Calculated properties

r²SCAN+rVV10 run on orthorhombic GeO2 [Pbca] finished: unit-cell volume (24 atoms) = 230.4 Å³
HSE run on Cu2TeSe3 [Cc] finished: unit cell volume = 567.9 Å³, number of formula units Z = 4
PET-OMAD-S (machine-learned potential) run on Nb2C [Pnma] finished: volume of the unit cell (Z = 4) = 165.3 Å³
GGA-PBEsol run on trigonal InGaAsSb [P3m1] finished: unit cell volume = 113.3 Å³, number of formula units Z = 1